Computed values

Formula	Symmetry	System	Method	Result
Cr2(SO4)3	R-3	at 600 K	r²SCAN+U	volumetric heat capacity at constant volume 2.81 MJ/(m³ K)
monoclinic Ni₂FeTe₄	C2/m, monoclinic	+2% equibiaxial strain in (001)	DFT (PBEsol)	lowest zone-center optical phonon frequency (negative if imaginary) 53.85 cm⁻¹